Simulation summary

[r2SCAN+D3(BJ)+SOC] NbTaHfC3 (No. 107): density of states within about 0.2 eV of the Fermi energy = 0.299 states/eV per atom
[HSE] InCuAuZr (No. 216): density of states within about 0.2 eV of the Fermi energy = 0.307 states/eV per atom
[SCAN] PdGeSi (No. 129): density of states within about 0.2 eV of the Fermi energy = 0.316 states/eV per atom
[LDA] PbZnLa (No. 186): density of states within about 0.2 eV of the Fermi energy = 0.710 states/eV per atom
[r2SCAN+SOC] Al2Rh3La (No. 191): density of states within about 0.2 eV of the Fermi energy = 0.513 states/eV per atom
[MS2] TiBa2STe2Se (No. 71): density of states within about 0.2 eV of the Fermi energy = 0.128 states/eV per atom
[r2SCAN+SOC] TiAl3-type Pd3In (I4/mmm), +2% biaxial strain in the (110) plane, other dimensions held: density of states within about 0.2 eV of the Fermi energy = 0.397 states/eV per atom, ⟨v_F⟩ = 6.673 10⁵ m/s, strain-induced change in total energy = 13.21 meV per atom, average in-plane stress (σ_xx + σ_yy)/2 (tensile > 0) = 6.266 GPa
[GAM] NbTi3N4 (No. 25): density of states within about 0.2 eV of the Fermi energy = 0.474 states/eV per atom, spin polarisation of the electronic states near the Fermi level = 30.55 %, largest single-site spin moment (m_max) = 0.630 Bohr magnetons
[HSE] Zn2Sc6O (Fm-3m): density of states within about 0.2 eV of the Fermi energy = 0.745 states/eV per atom, Hill-averaged shear modulus G_H = 54.82 GPa, VRH-averaged elastic modulus E = 133.4 GPa, single-crystal elastic constant C11 = 135.9 GPa, single-crystal elastic constant C12 = 49.97 GPa, single-crystal elastic constant C44 = 64.51 GPa
[LDA] ScZrAl (P4/nmm): density of states within about 0.2 eV of the Fermi energy = 0.753 states/eV per atom
[HSE] Re2VNb (No. 225): density of states within about 0.2 eV of the Fermi energy = 0.185 states/eV per atom, ⟨v_F⟩ = 4.246 10⁵ m/s, Hill-averaged shear modulus G_H = 155.0 GPa, VRH-averaged elastic modulus E = 396.6 GPa, single-crystal elastic constant C11 = 569.3 GPa, single-crystal elastic constant C12 = 164.1 GPa
[HSE] CuMoV2 (No. 225): density of states within about 0.2 eV of the Fermi energy = 0.907 states/eV per atom
[GGA-PBEsol] SnZr2Mg (No. 139): density of states within about 0.2 eV of the Fermi energy = 0.605 states/eV per atom, ⟨v_F⟩ = 4.242 10⁵ m/s, Hill-averaged shear modulus G_H = 51.14 GPa, VRH-averaged elastic modulus E = 130.1 GPa, single-crystal elastic constant C11 = 137.1 GPa, single-crystal elastic constant C12 = 78.17 GPa
[PBEsol+SOC] Pt2Ni (No. 65): density of states within about 0.2 eV of the Fermi energy = 1.685 states/eV per atom, largest single-site spin moment (m_max) = 0.568 Bohr magnetons, magnitude of the largest atomic orbital magnetic moment = 0.081 Bohr magnetons
[optB86b-vdW] Co2Pt2IrAl (P4mm): density of states within about 0.2 eV of the Fermi energy = 1.118 states/eV per atom, spin polarisation of the electronic states near the Fermi level = -48.31 %, largest single-site spin moment (m_max) = 1.871 Bohr magnetons
[LAK] Al2CuNiRu (No. 107), uniaxially strained by +1.2% along [110]: density of states within about 0.2 eV of the Fermi energy = 0.426 states/eV per atom
[HISS] Sn2Mg2Sr (No. 139): density of states within about 0.2 eV of the Fermi energy = 0.348 states/eV per atom, single-crystal elastic constant C11 = 36.95 GPa, single-crystal elastic constant C12 = 24.68 GPa, single-crystal elastic constant C13 = 34.98 GPa, single-crystal elastic constant C33 = 49.73 GPa, single-crystal elastic constant C44 = -23.79 GPa
[r²SCAN] Nb3TaTi4 (P4/mmm): density of states within about 0.2 eV of the Fermi energy = 1.898 states/eV per atom
[GGA-PBEsol] TiRbBr3 (No. 194), under biaxial strain of -0.8% in the (11-20) plane: density of states within about 0.2 eV of the Fermi energy = 0.504 states/eV per atom, largest single-site spin moment (m_max) = 1.029 Bohr magnetons, strain-induced change in total energy = 0.557 meV per atom, average in-plane stress (σ_xx + σ_yy)/2 (tensile > 0) = -0.350 GPa
[vdW-DF-cx] CdAu4Hf (No. 12), same cell size and shape as HfAu4Zn: density of states within about 0.2 eV of the Fermi energy = 0.300 states/eV per atom
[LDA] PbSiGe6 (No. 82): density of states within about 0.2 eV of the Fermi energy = 0.012 states/eV per atom
[MS2] L12-ordered CuAu3, shear strain of +2.4% between the [110] and [001] directions (remark: doubtful: the k-mesh, or the interpolation on it, may be too coarse): density of states within about 0.2 eV of the Fermi energy = 0.302 states/eV per atom, ⟨v_F⟩ = 8.567 10⁵ m/s
[HSE] ordered Cu3In0.5Ga0.5 (No. 187): density of states within about 0.2 eV of the Fermi energy = 0.248 states/eV per atom
[MS-B86bl] Ca3LaSe4 (Cmmm): density of states within about 0.2 eV of the Fermi energy = 0.279 states/eV per atom